DFT results

At the r2SCAN+U level, CsVF3 in R-3m shows a unit cell volume (hexagonal axes, 45 atoms) of 772.7 Å³.